When monoclinic LaSmTa2O8 (C2, no. 5) is calculated with r2SCAN, the cell volume (Z = 2) is 320.2 Å³.

When SmPO4 (P21/c) is calculated with B3LYP, the cell volume is 294.0 Å³, the number of atoms in the cell is 24 and the volume per atom is 12.25 Å³.

We ran PET-OMat-S (machine-learned potential) on orthorhombic RhNi3 (Pmmn, no. 59) and found that its cell volume is 94.17 Å³ and its number of formula units Z is 2.

When LuZnSn (P63/mmc) is calculated with PBEsol, the cell volume (6 atoms) is 123.9 Å³ and the volume per atom is 20.64 Å³.

When monoclinic Sr2ScF7 (P21/c, no. 14) is calculated with r2SCAN, the cell volume is 544.4 Å³ and the number of atoms in the cell is 40.

When orthorhombic Cs4AgI3 (Cmmm, no. 65) is calculated with AM05, the cell volume (16 atoms) is 945.9 Å³.

We ran PBEsol on hexagonal Mn3Fe3Sn2 (P-6m2, no. 187) and found that its cell volume is 105.5 Å³ and its number of formula units Z is 1.

When In3GaSe2S2 (Cm) is calculated with LDA, the cell volume is 368.8 Å³ and the number of formula units Z is 2.

When monoclinic Sn4Se3S5 (Cm, no. 8) is calculated with PET-OMAD-S+D3(BJ) (machine-learned potential), the cell volume is 528.7 Å³ and the number of atoms in the cell is 24.

When BaO (P63mc) is calculated with rVV10, the cell volume is 198.0 Å³ and the number of formula units Z is 4.

When orthorhombic Pb2SnSeTe2 (Imm2, no. 44) is calculated with PET-OMat-S (machine-learned potential), the cell volume is 394.9 Å³ and the number of atoms in the cell is 12.

When tetragonal Th8CdCu3 (P422, no. 89) is calculated with SevenNet-0 (machine-learned potential), the cell volume is 320.2 Å³ and the number of atoms in the cell is 12.

We ran HSE06 on monoclinic Sr2ZnPBi (P21/m, no. 11) and found that its cell volume is 313.2 Å³ and its number of formula units Z is 2.

We ran PET-MAD-S 1.6 (machine-learned potential) on orthorhombic V6CN5 (Amm2, no. 38) and found that its cell volume (24 atoms) is 224.3 Å³.

We ran EAM (force field) on trigonal Ti2CuAl9 (P-3m1, no. 164) and found that its cell volume (Z = 1) is 198.0 Å³.

When hexagonal Ni2B3 (P63/mmc, no. 194) is calculated with LDA, the cell volume (10 atoms) is 80.18 Å³.

We ran PET-OMat-S (machine-learned potential) on PbSnZnSe3 (P3m1) and found that its cell volume (Z = 1) is 198.7 Å³ and its volume per atom is 33.11 Å³.

We ran PET-OMat-S (machine-learned potential) on hexagonal Ti5Nb (P6/mmm, no. 191) and found that its cell volume is 104.6 Å³ and its number of formula units Z is 1.

We ran r2SCAN+rVV10 on orthorhombic Pb15TiO17 (Pmm2, no. 25) and found that its cell volume is 615.4 Å³ and its number of atoms in the cell is 33.

We ran PBE on Li3Zn2 (R-3m) and found that its cell volume (hexagonal axes) is 227.1 Å³ and its number of atoms in the cell is 15.

When orthorhombic K2PtAs2 (Cmcm, no. 63) is calculated with PET-OMAD-S (machine-learned potential), the cell volume is 542.9 Å³ and the number of formula units Z is 4.

When cubic antiperovskite Li3SeF is calculated with GAM, the cell volume is 67.10 Å³ and the number of atoms in the cell is 5.

We ran r2SCAN on monoclinic Zr2SiO6 (C2, no. 5) and found that its cell volume is 1621 Å³ and its number of formula units Z is 16.

When rhombohedral NbBSe (R-3m, no. 166) is calculated with SCAN+rVV10, the cell volume (hexagonal axes, Z = 6) is 271.9 Å³.

When triclinic KMnBr4 (P-1, no. 2) is calculated with r2SCAN+U+rVV10, the cell volume (Z = 2) is 361.0 Å³.

We ran r2SCAN+rVV10 on Ag2ThF6 (P-62m) and found that its cell volume (Z = 1) is 125.9 Å³.

We ran r2SCAN on fluorite-type strontium chloride and found that its cell volume (Z = 4) is 342.0 Å³.

When NiCO3 (R-3c) is calculated with r2SCANh, the cell volume (hexagonal axes, 30 atoms) is 267.0 Å³ and the volume per atom is 8.900 Å³.

We ran MACE-MPA-0 (machine-learned potential) on orthorhombic BaSnZr2O6 (Amm2, no. 38) and found that its cell volume is 306.4 Å³ and its number of formula units Z is 2.

We ran HISS on orthorhombic Hf2ZrRu3Ge2Si (Amm2, no. 38) and found that its cell volume (Z = 2) is 283.2 Å³.

We ran r2SCAN+U on triclinic Cs2NiFeO4 (P-1, no. 2) and found that its cell volume is 586.6 Å³ and its number of formula units Z is 4.

When B4 magnesium sulfide is calculated with LDA, the cell volume is 89.47 Å³, the number of formula units Z is 2 and the volume per atom is 22.37 Å³.